formula; space group; functional; result
CuCrSnTe₄; Imma; r2SCAN+rVV10; "C44 27.4 GPa; C55 27.2 GPa; C66 19.2 GPa"
MgMnTe₂; P-4m2; r2SCAN+rVV10 and PBEsol+U; "C11 60.1 GPa; C12 25.8 GPa; C13 35.6 GPa; C33 50.7 GPa; C44 17.2 GPa; C66 7.8 GPa"
Mg₃ZnO₄; Pmmm; r²SCAN; "C44 138 GPa; C55 83.9 GPa; C66 140 GPa"
C₂H₇Cl₂MnNO₂; C2/c; r2SCAN+U+rVV10; C46 -3.0 GPa
ScPdAg₂; Pmmn; r²SCAN; "C44 35.4 GPa; C55 41.5 GPa; C66 22.4 GPa"
CaCo2AsN; Cmcm; r²SCAN; "C44 64.2 GPa; C55 85.0 GPa; C66 68.1 GPa"
C₂₈H₂₆Si₂; P-1; r2SCAN+rVV10; "C24 0.5 GPa; C25 0.8 GPa; C26 -0.7 GPa; C34 2.0 GPa; C35 0.8 GPa; C36 2.0 GPa"
Ta4GeC2P; P-6m2; r²SCAN; "C11 373 GPa; C12 148 GPa; C13 180 GPa; C33 395 GPa; C44 208 GPa"
Ba₃Pd₄In₄; Immm; r²SCAN; "C11 81.3 GPa; C12 63.5 GPa; C13 38.7 GPa; C22 75.6 GPa; C23 29.3 GPa; C33 106 GPa"
Rh₃Zn₂Ga; Cmmm; r²SCAN; "C44 111 GPa; C55 111 GPa; C66 69.9 GPa"
Dy₁₂Mn₅C₁₅; P-62m; r²SCAN; "C11 253 GPa; C12 64.7 GPa; C13 40.9 GPa; C33 268 GPa; C44 48.9 GPa"
C₄H₈N₂OS; P2₁/c; r2SCAN+rVV10; "C44 4.0 GPa; C55 6.2 GPa; C66 11.6 GPa; C15 -0.1 GPa; C25 3.2 GPa; C35 -4.7 GPa"
SrZrPt₂; P4/mmm; r²SCAN; "C11 157 GPa; C12 80.6 GPa; C13 57.7 GPa; C33 160 GPa; C44 29.9 GPa; C66 44.7 GPa"
BaCrC; P4/nmm; r2SCAN+rVV10; "C11 115 GPa; C12 4.3 GPa; C13 20.3 GPa; C33 65.3 GPa; C44 3.4 GPa; C66 66.7 GPa"
Ba₂AuIn₃Sn₄; P-4m2; r²SCAN; "C11 50.6 GPa; C12 50.6 GPa; C13 33.2 GPa; C33 69.5 GPa; C44 22.7 GPa; C66 11.2 GPa"
Na2S5; Pnma; r²SCAN; "C11 31.2 GPa; C12 10.0 GPa; C13 15.1 GPa; C22 38.4 GPa; C23 13.9 GPa; C33 30.3 GPa"